First-principles data

V2W3O14 in R-3m, no. 166 was studied in r²SCAN+D4, where its unit cell volume (hexagonal axes, Z = 3) equals 790.6 Å³. InGa3O6 in Cm, no. 8 was studied in TPSS, where its unit cell volume equals 237.6 Å³, its number of formula units Z equals 2 and its volume per atom equals 11.88 Å³. ReAuGa2 in Pmma, no. 51 was studied in DFT (PBEsol), where its unit cell volume (8 atoms) equals 126.5 Å³. La11Ag9Au4 in Cmmm was studied in r2SCAN meta-GGA, where its unit cell volume equals 1287 Å³ and its number of formula units Z equals 2. Within HISS, Ga2Al2N3As in Cmm2, no. 35 is found to have a unit cell volume (Z = 2) of 210.3 Å³ and a volume per atom of 13.15 Å³. Within DFT-LDA, Ta2SbVO10 in Pm, no. 6 is found to have a unit cell volume of 160.9 Å³ and a number of atoms in the cell of 14. CsAgZrSe2S in P21/m was studied in r²SCAN+rVV10, where its unit cell volume (Z = 2) equals 331.0 Å³. Within BLYP, ScAg2 in I4/mmm, no. 139 is found to have a unit cell volume (Z = 2) of 120.3 Å³. Within r²SCAN+U, RaMn2Am2O7 in I4/mmm, no. 139 is found to have a unit cell volume of 317.0 Å³, a number of atoms in the cell of 24 and a volume per atom of 13.21 Å³. Within r2SCAN meta-GGA, CaCu2Si2 in I4/mmm, no. 139 is found to have a unit cell volume (Z = 2) of 160.6 Å³. Within PBEsol+D3, Hg2ZnTe3 in Imm2, no. 44 is found to have a unit cell volume (12 atoms) of 387.2 Å³. Within SevenNet-0 (machine-learned potential), HfFeSb in P63mc, no. 186 is found to have a unit cell volume (Z = 2) of 109.0 Å³. Within r2SCAN meta-GGA, Ba3SiO2 in Pm, no. 6 is found to have a unit cell volume of 616.6 Å³, a number of atoms in the cell of 24 and a volume per atom of 25.69 Å³. iron phosphate in Pna21, no. 33 was studied in r²SCAN+U, where its unit cell volume (24 atoms) equals 378.7 Å³. InSnSeCl in P4/nmm, no. 129 was studied in vdW-DF3-opt2, where its unit cell volume equals 234.5 Å³ and its number of formula units Z equals 2. Within r²SCAN+rVV10, CaPdGe in P21/c is found to have a unit cell volume (Z = 4) of 243.0 Å³.